DFT results

Gd₂Fe₁₇C₃ (R3̄m) by r2SCAN => V_zz(Gd) 15.2 ×10²¹ V/m², Gd-site field-gradient asymmetry parameter 0.00, size of the Gd NMR quadrupolar coupling C_Q 468 MHz, highest Gd NQR frequency 234 MHz, V_zz(C) 1.09 ×10²¹ V/m², C-site field-gradient asymmetry parameter 0.19